Simulation summary

| compound | symmetry | theory | cell volume V [Å³] | number of atoms in the cell |
|---|---|---|---|---|
| SnGeO<sub>4</sub> | P2<sub>1</sub>/c | rigid-ion Morse (force field) | 119.9 | 12 |
| Tl<sub>2</sub>SnPbTe<sub>3</sub> | Cm | r²SCAN | 505.6 | 14 |